At the r2SCAN level, Hf2Ga2N (space group P4/nmm) shows a unit-cell volume (Z = 2) of 181.0 Å³.
According to r2SCAN, Ga<sub>4</sub>Co<sub>3</sub>Mn (space group P4/mmm, no. 123) has a unit-cell volume of 97.52 Å³ and a number of atoms in the cell of 8.
According to BLYP, Al<sub>3</sub>Ta<sub>2</sub>Hf<sub>2</sub> (space group P6/mmm, no. 191) has a unit-cell volume (Z = 1) of 129.6 Å³ and a volume per atom of 18.51 Å³.
At the r2SCAN level, PtRhMnHf (space group I-4m2, no. 119) shows a unit-cell volume (Z = 2) of 129.4 Å³.
At the BEEF-vdW level, In<sub>2</sub>PBi (space group P3m1, no. 156) shows a unit-cell volume (Z = 3) of 403.6 Å³.
At the r2SCAN level, Ga<sub>2</sub>Fe<sub>3</sub> (space group R-3m, no. 166) shows a unit-cell volume (hexagonal axes, 30 atoms) of 411.0 Å³.
At the PET-MAD-S 1.6 (machine-learned potential) level, Pb5SnTe6 (space group C2/m) shows a unit-cell volume (24 atoms) of 833.2 Å³.
According to r2SCAN+rVV10, FeOCl-type ZrNI has a unit-cell volume (Z = 2) of 145.6 Å³.
At the PBEsol level, Mg<sub>3</sub>CdTe<sub>4</sub> (space group Cm, no. 8) shows a unit-cell volume of 537.9 Å³ and a number of formula units Z of 2.
At the HSE12+SOC level, Ta3Nb4Mo (space group Im-3m) shows a unit-cell volume of 281.5 Å³ and a number of atoms in the cell of 16.
According to PBEsol, TaLaO<sub>4</sub> (space group I4<sub>1</sub>/a, no. 88) has a unit-cell volume of 331.3 Å³, a number of atoms in the cell of 24 and a volume per atom of 13.80 Å³.
According to r2SCAN, Ti<sub>4</sub>C<sub>3</sub> (space group C2/m, no. 12) has a unit-cell volume (14 atoms) of 161.4 Å³.
At the HSE06+D3 level, Ca2Si (space group P63/mmc) shows a unit-cell volume of 179.2 Å³ and a number of formula units Z of 2.
According to r2SCAN, Th<sub>3</sub>Ge<sub>5</sub> (space group P-62m, no. 189) has a unit-cell volume (8 atoms) of 186.6 Å³.
According to r2SCAN, Si<sub>3</sub>O<sub>6</sub>N (space group Cmc2<sub>1</sub>, no. 36) has a unit-cell volume (Z = 8) of 1230 Å³ and a volume per atom of 15.38 Å³.
According to PBE, InAuRb<sub>2</sub>I<sub>6</sub> (space group Fm-3m, no. 225) has a unit-cell volume of 1693 Å³ and a number of atoms in the cell of 40.